DFT results

## hexagonal B2LuRh3 (space group P6/mmm)
DFT (r2SCAN) results
volume of the unit cell (6 atoms): 77.16 Å³
volume per atom: 12.86 Å³